Calculated properties

r2SCAN predicts that Ag1 In2 (Fm-3m) has a frequency of the lowest Γ-point optical mode (negative values denote imaginary frequencies) of 103.1 cm⁻¹, an electron-phonon coupling strength λ of 0.503 and an electron mean free path at 300 K of 12.49 nm. r2SCAN predicts that La3Sb5O12 (I-43m) has a heat of formation of -2.37 eV/atom. r2SCAN gives Al3 Ga2 La3 (Cmcm) a bare Drude plasma energy of 2.32 eV, a lowest bare plasma energy over all polarisations of 1.80 eV, a lowest plasmon frequency of 12.62 eV, a percentage of solar radiation absorbed by an opaque slab of 47 %, a luminous transmittance of a 10 nm thick film of 27 % and a hyperbolic bandwidth of 0.00 eV. r2SCANh predicts that Ag1 Cl6 Fr2 Mo1 (Fm-3m) has a theoretical band-gap energy of 2.50 eV.